compound; space group; case; measured; theory; remark; result
LiAg5F8; C2; -; -; r²SCAN; -; "electron mass (at 18° from c) 5.1 m_e; electron mass (along b) 14 m_e; electron mass (at 18° from the normal to the bc plane) 15 m_e"
a-Sb–Te–S (24 at.% Sb, 26 at.% Te and 50 at.% S); -; -; -; r2SCAN+rVV10; a learned potential made the glass; "harmonic heat capacity (500 K) 0.310 J/(g K); harmonic heat capacity (600 K) 0.313 J/(g K)"
monoclinic barium palladium nitride Ba8PdN2; C2/m, monoclinic; -; -; r2SCAN+rVV10; -; density 3.69 g/cm³
monoclinic potassium neptunium plutonium sulfide K2NpPuS4; P2/m, monoclinic; -; -; r2SCAN+rVV10; -; "electron mass (along b) 3.5 m_e; electron mass (along a) 20 m_e"
Ga2AlPAs2; P3m1; at 4 GPa; -; ωB97X; -; theoretical band gap 6.26 eV
SrLa2RhO6; P21/c; -; -; r²SCAN; -; "Curie temperature 18 K; mean field temperature 23 K; Curie Weiss temperature 23 K; magnon bandwidth 22 meV; spin wave stiffness 65 meV Å²; exchange stiffness 0.18 pJ/m"
monoclinic Ge2MoO5; P21/c, monoclinic; -; -; r²SCAN; -; volume 16.9 Å³/atom
triclinic barium cerium tungsten oxide Ba2CeWO6; P-1, triclinic; -; -; HSE; -; theoretical band gap 1.06 eV
Rb3Tl3PtO8; R-3m; -; -; r²SCAN; -; "mean Bader basin volume (Rb) 23.4 Å³; mean Bader basin volume (Tl) 17.4 Å³; mean Bader basin volume (Pt) 12.9 Å³; mean Bader basin volume (O) 14.0 Å³"
monoclinic Ta2RuPd6 intermetallic; C2/m, monoclinic; -; -; r²SCAN; -; "wavelength (dip in reflectance) 410 nm; reflectance (dip in reflectance) 56 %"
ZrO2; -; Hf migration by the vacancy mechanism, monoclinic, on Zr's site, paired with a vacancy of Zr, charge -4; -; RPA+ on HSE06's orbitals; this method missed its lab check; migration barrier (along [0 0 1]) 2.94 eV
chalcopyrite silver aluminum sulfide; -; -; -; PBEsol, with HSE06's band energies; -; "weighted electron mobility, the mobility times the density-of-states mass to the power 3/2 39 cm²/(V s); electron mobility along c 330 cm²/(V s)"
tetragonal ordered Cs1.5K0.5Te; P-4m2, tetragonal; -; -; r2SCAN+rVV10; -; "theoretical least direct gap 2.13 eV; theoretical band gap with spin-orbit coupling 1.91 eV"
hexagonal bismuth tantalum oxide BiTa7O19; P-6c2, hexagonal; -; -; HSE; -; "theoretical least direct gap 4.50 eV; theoretical band gap with spin-orbit coupling 4.07 eV; density 8.82 g/cm³; energy above competing phases -7 meV/atom"
Ti2AlN MAX phase; -; -; -; GGA-PBEsol; -; density of states within about 0.2 eV of the Fermi level 0.462 states/eV per atom
Zr2TiCo3Cu6; Cmmm; -; -; GGA-PBEsol; -; formation energy -0.18 eV/atom
Ba4PtTi2O10; Cmce; holes; -; r2SCAN+SOC; The holes are so heavy that they may hop rather than move in bands, which the calculation assumes; "Seebeck coefficient at 300 K (doping 1e+18 per cm³) 719 μV/K; Seebeck coefficient at 300 K (doping 1e+19 per cm³) 520 μV/K; Seebeck coefficient at 300 K (doping 1e+20 per cm³) 323 μV/K; Seebeck coefficient at 300 K (doping 1e+21 per cm³) 129 μV/K"
monoclinic bismuth magnesium vanadium oxide BiMgVO5; P21/c, monoclinic; -; -; HSE; -; theoretical band gap 4.40 eV
Pt8NiPd; P4/m; +1.6% biaxial strain in the (001) plane; -; GGA-PBEsol; -; net magnetic moment 0.15 μB/atom
PdAs2; C2/c; at 600 K; -; r²SCAN; -; "lattice thermal conductivity within one 100 nm grain (a) 3.8 W/(m K); lattice thermal conductivity within one 100 nm grain (b) 6.8 W/(m K); lattice thermal conductivity within one 100 nm grain (c) 7.8 W/(m K)"
Sr4Pd; Pm-3m; -; -; r²SCAN; -; volume 45.5 Å³/atom
monoclinic C12H10O2PbS2; P21/c, monoclinic; -; -; r2SCAN+rVV10; -; "layer electron affinity 3.23 eV; layer thickness between outermost nuclei 14.46 Å; layer spacing in the crystal 14.85 Å; shortest contact between layers 1.80 Å"
orthorhombic lanthanum copper germanide LaCuGe2; Cmcm, orthorhombic; -; -; r²SCAN; -; "electrons per atom (filled shells, Ge 4s) 1.4; band centre from the Fermi level (filled shells, Ge 4s) -8.81 eV; electrons per atom (filled shells, Ge 4p) 2.9; band centre from the Fermi level (filled shells, Ge 4p) -3.16 eV"
orthorhombic OsB2; Pmmn; -; bulk modulus 365 GPa; PBE0; -; bulk modulus 341 GPa